Task: estimate the r2SCAN result for GaNi2Ca (space group P63/mmc) (remark: metallic, and in good metals electrons carry most of the heat).
Answer: κ_el at 300 K from the Wiedemann–Franz relation 54 W/m·K, K/G 2.27, longitudinal sound velocity v_L 4.69 km/s, transverse sound velocity 2.47 km/s, average elastic wave velocity v_m 2.77 km/s, Debye temperature T_D 316 K and glass limit of κ_lat 0.79 W/m·K

Q: What does r2SCAN give for LaAsP4 (space group P21/m)?
A: The effective mass of electrons is 0.49 m_e.

Task: estimate the r2SCAN result for AgTa(AsO4)2 (space group P-3m1).
Answer: As 4p electron count per atom (filled states) 1.2, barycentre of the filled part of the As 4p band referenced to the valence band edge E_v -5.20 eV, O 2p electron count per atom (filled states) 5.0 and barycentre of the filled part of the O 2p band referenced to the valence band edge E_v -2.95 eV

Task: estimate the r2SCAN result for Ga2FeTa3Zr3 (space group P-62m).
Answer: electric field gradient V_zz at Zr 6.62 ×10²¹ V/m², EFG asymmetry parameter η at the Zr site 1, size of the Zr NMR quadrupolar coupling C_Q 28.2 MHz, highest-frequency Zr NQR line 7.46 MHz, electric field gradient V_zz at Ta 7.20 ×10²¹ V/m² and EFG asymmetry parameter η at the Ta site 0.36

Q: What does PET-OMAD-S (machine-learned potential) give for Ag2AuIn (space group P3m1)?
A: The C44 is 34.91 GPa, the highest zone-center phonon frequency of the computed cell is 166.2 cm-1, the ν_H is 0.385, the longitudinal wave velocity of the polycrystalline aggregate is 3.326 km/s, the transverse elastic wave velocity in the polycrystal is 1.441 km/s and the Θ_D (elastic) is 184.4 K.

Q: What does r²SCAN+rVV10 give for amorphous zinc germanium magnesium gallium oxide (Zn0.54Ge0.3Mg0.09Ga0.07O1.335) (remark: a learned potential made the glass)?
A: The harmonic specific heat at 500 K is 0.606 J/(g K) and the harmonic specific heat at 600 K is 0.627 J/(g K).

Q: What does r²SCAN+D4 give for the (010) surface of In4AlAs3Sb2 (space group Cm) (4.4 Å film)?
A: The calculated energy gap is 1.70 eV.

Q: What does r2SCAN give for In2NiMg (space group Cmcm)?
A: The electric field gradient V_zz at Mg is -1.63 ×10²¹ V/m², the EFG asymmetry parameter η at the Mg site is 0.97, the size of the Mg NMR quadrupolar coupling C_Q is 7.84 MHz, the highest-frequency Mg NQR line is 2.09 MHz, the electric field gradient V_zz at Ni is -0.80 ×10²¹ V/m² and the EFG asymmetry parameter η at the Ni site is 0.47.

Q: What does PET-MAD-S 1.6 (machine-learned potential) give for a neutral N interstitial defect in CoSrSi (space group P4/nmm) (24-atom cell, μ_i = μ_i(pure element))?
A: The defect formation energy is -1.96 eV.

Task: estimate the r2SCAN result for RbLuMo2O8 (space group P-3m1).
Answer: m_e* in the ab plane 1.3 m_e and m_e*[001] 5.9 m_e

Q: What does r2SCAN give for Zr2WIn (space group P4/mmm)?
A: The mean atomic volume is 20.5 Å³ per atom.

Q: What does r²SCAN+rVV10 give for La3AgGeTe7 (space group P63)?
A: The elastic constant C11 is 78.5 GPa, the elastic constant C12 is 28.1 GPa, the elastic constant C13 is 30.8 GPa, the elastic constant C33 is 78.5 GPa and the elastic constant C44 is 23.1 GPa.

Task: estimate the r2SCAN result for La8Au2Zn (space group C2/m).
Answer: g(E_F) 1.02 per eV per atom

Task: estimate the MACE-MPA-0 (machine-learned potential) result for Au3In2Sb5 (space group R3m) (remark: without LO-TO splitting).
Answer: highest-frequency Γ mode without LO–TO splitting 152 cm-1

Q: What does r2SCAN give for Ni9Hf2As (space group P4/mmm)?
A: The C_abs/V of a small sphere in water (400–700 nm) is 11 μm²/μm³ and the C_abs/V of a small sphere in water (700–1350 nm) is 2.7 μm²/μm³.

Task: estimate the r2SCAN result for Sc4OsCl4 (space group C2/c).
Answer: RMS atomic displacement (Cl, a axis, 298 K) 0.108 angstrom, rms vibrational amplitude of Cl in the b direction at 298 K 0.105 angstrom and √⟨u_c²⟩ of Cl at 298 K 0.107 angstrom

Q: What does r2SCAN give for CrB-type scandium monosilicide (for T = 600 K)?
A: The 3rd-order/2nd-order force ratio in percent for thermal displacements with classical statistics is 21, the percent of heat-carrying phonon scattering due to four-phonon processes is 10 and the percent of lattice heat conduction due to interband phonon tunneling is 1.

Q: What does r2SCAN give for In4BSb5 (space group R3m)?
A: The bulk elastic modulus is 48 GPa.

Task: estimate the r2SCAN result for TlPdTiLi (space group F-43m).
Answer: effective mass of electrons 1.70 m_e

Task: estimate the r²SCAN+rVV10 with HSE06 band edges result for Y(0001) on BaF2(111) (fluorite structure).
Answer: electron injection barrier 1.54 eV

Q: What does r2SCAN give for Zn3Mg2Sr (space group Cmcm)?
A: The imaginary dielectric function ε_2 (interband only) at 0.5 eV is 77, the imaginary dielectric function ε_2 (interband only) at 0.75 eV is 59, the imaginary dielectric function ε_2 (interband only) at 1 eV is 48, the imaginary dielectric function ε_2 (interband only) at 1.25 eV is 36, the imaginary dielectric function ε_2 (interband only) at 1.5 eV is 27 and the imaginary dielectric function ε_2 (interband only) at 2 eV is 22.

Q: What does r2SCAN give for ordered Hf0.5Ti0.5Ge2 (space group Amm2)?
A: The G is 77.0 GPa, the tensile modulus is 190 GPa, the Poisson coefficient is 0.23, the mass density is 8.44 g/cm3, the bulk modulus (K) is 116 GPa and the universal anisotropy factor A_U is 0.18.

Q: What does r2SCAN give for Zr2HfYP4 (space group P2/m)?
A: The ΔH_f is -1.55 eV per atom.

Q: What does rVV10 give for Pd3CoSe6 (space group R-3) (remark: doubtful: it includes the strain energy of another functional's geometry)?
A: The ΔH_f is -0.21 eV per atom.